r2SCAN+rVV10 gives La2NiRhBi4 (space group P-4m2) a hyperbolic bandwidth of 0.00 eV and an average interband dielectric loss factor ε″ over the 800–2500 nm band of 36.
r²SCAN gives Y2ZnGa3 (space group Pmm2) a hyperbolic bandwidth of 0.00 eV and an average interband dielectric loss factor ε″ over the 800–2500 nm band of 18.
r²SCAN gives Zr2Fe3Ru (space group P63/mmc) a hyperbolic bandwidth of 0.00 eV and an average interband dielectric loss factor ε″ over the 800–2500 nm band of 46.
r²SCAN gives CaAg3Au (space group I4mm) a hyperbolic bandwidth of 0.00 eV and an average interband dielectric loss factor ε″ over the 800–2500 nm band of 26.
r²SCAN gives Mg2Zr2C (space group R-3m) a hyperbolic bandwidth of 0.00 eV and an average interband dielectric loss factor ε″ over the 800–2500 nm band of 43.
r²SCAN gives Sr3YZn4 (space group P4/mmm) a hyperbolic bandwidth of 0.00 eV and an average interband dielectric loss factor ε″ over the 800–2500 nm band of 36.
r²SCAN predicts that Hf3Ir2Au3 (space group P-62m) has a hyperbolic bandwidth of 0.00 eV and an average interband dielectric loss factor ε″ over the 800–2500 nm band of 44.
r²SCAN predicts that SrPt2InSn (space group P4/nmm) has a hyperbolic bandwidth of 0.00 eV and an average interband dielectric loss factor ε″ over the 800–2500 nm band of 35.
r²SCAN gives NiZnGa4 (space group I4/mcm) a hyperbolic bandwidth of 0.00 eV and an average interband dielectric loss factor ε″ over the 800–2500 nm band of 54.
r²SCAN predicts that Ti4Nb3In (space group P4/mmm) has a hyperbolic bandwidth of 0.00 eV and an average interband dielectric loss factor ε″ over the 800–2500 nm band of 62.
r²SCAN gives AgZn15 (space group P-6m2) a hyperbolic bandwidth of 0.00 eV and an average interband dielectric loss factor ε″ over the 800–2500 nm band of 37.
r²SCAN predicts that Ni5Ir2Ga (space group Fmmm) has a hyperbolic bandwidth of 0.00 eV and an average interband dielectric loss factor ε″ over the 800–2500 nm band of 65.